According to r²SCAN+rVV10, anticotunnite rubidium sulphide has a magnetic moment per formula unit of 0.00 μB.
At the r2SCAN level, rhombohedral SrMn2GaAs3 (R3m, no. 160) shows a magnetic moment of 0.00 μB/formula unit.
At the r²SCAN+U level, FeSc4Br4F (P42/nnm) shows a net moment m per formula unit of 0.00 μ_B.
At the r2SCAN level, Pt2Cd5 (Ibam) shows a total spin moment of 0.00 μB/formula unit.
At the r2SCAN level, tetragonal AgAlSiTe4 (I-4, no. 82) shows a net moment m per formula unit of 0.00 μ_B.
According to r2SCAN, hexagonal V2Ni3Be (P63/mmc, no. 194) has a total magnetic moment per formula unit of 3.9 μB.
According to r2SCAN, tetragonal MnFe3AlB4 (P42mc, no. 105) has a magnetic moment per formula unit of 7.2 μB.
At the PBEsol level, cubic lead manganese tungstate (Fm-3m, no. 225) (remark: other calculations of this phase find no net moment) shows a net moment per formula unit of 4.30 μB.
According to r²SCAN+U, Fe3Cr2F15 (C2/c) has a magnetic moment of 0.00 μB/formula unit.
At the r²SCAN+rVV10 level, tetragonal Be6As2Se3 (I-4m2, no. 119) shows a total magnetic moment of 0.00 μB/formula unit.
According to r2SCAN, SmPt2B2C (I4/mmm) (remark: 4f moments left out) has a total spin moment of 0.00 μB/formula unit.
According to r2SCAN, monoclinic calcium gallate (P21/c, no. 14) has a total magnetization of 0.00 μB per formula unit.
At the r²SCAN+U level, beta-lithium vanadyl arsenate shows a total spin moment of 0.00 μB per formula unit.
At the r2SCAN level, LiSc2(SH)S3 (Pm) shows a net magnetic moment of 0.00 μB/formula unit.
At the r2SCAN level, tetragonal CrMoO6 (P4/mmm, no. 123) shows a magnetic moment of 0.07 μB per formula unit.
According to r2SCAN, andalusite (Al2SiO5) has a magnetic moment per formula unit of 0.00 μB.
According to r2SCAN, hexagonal Cu2Ge (P-62m, no. 189) has a magnetic moment per formula unit of 0.00 μB.
At the r2SCAN level, monoclinic Ni6RhZn2 (C2/m, no. 12) shows a magnetic moment of 3.6 μB per formula unit.
At the r2SCAN level, orthorhombic Lu2Mn3O7 (Pnnm, no. 58) shows a magnetic moment of 0.00 μB/formula unit.
According to r2SCAN, rhombohedral CaAlGe3 (R-3m, no. 166) has a net moment m per formula unit of 0.00 μ_B.
According to r²SCAN+rVV10, orthorhombic Nd3Sb2Se (Immm, no. 71) (remark: 4f moments left out) has a total spin moment of 0.00 μB/formula unit.
At the r2SCAN level, calcite-type aluminum orthoborate shows a magnetic moment of 0.00 μB per formula unit.
According to r²SCAN+U, monoclinic MnAl7W8O32 (Cm, no. 8) has a total magnetic moment of 0.00 μB/formula unit.
According to r2SCAN, CaMn2Ge2 (I4/mmm) has a magnetic moment per formula unit of 0.00 μB.
According to r2SCAN, tetragonal MnPd3Au12 (P4/mmm, no. 123) has a magnetic moment per formula unit of 0.00 μB.
At the PBE level, Fe6CuSn4 (R-3m) (remark: another spin order may be lower) shows a magnetic moment of 12.45 μB per formula unit.
At the r2SCAN level, InTi3N3 (P63/mmc) (remark: the magnetic order is undecided) shows a magnetic moment of 0.00 μB/formula unit.
At the r2SCAN level, orthorhombic Th2RhSi3 (Imm2, no. 44) shows a magnetic moment per formula unit of 0.00 μB.
At the PBEsol level, orthorhombic ZnVCrO4 (Imma, no. 74) shows a net moment m per formula unit of 1.00 μ_B.
According to r2SCAN, rhombohedral thallium antimony telluride (R-3m, no. 166) has a total magnetic moment of 0.00 μB per formula unit.
According to r2SCAN, rhombohedral Pd9Ti12Se8S16 (R-3m, no. 166) has a total magnetization of 0.00 μB per formula unit.
At the r2SCAN level, tetragonal NaLaRhH5 (P4/nmm, no. 129) shows a total magnetization of 0.00 μB per formula unit.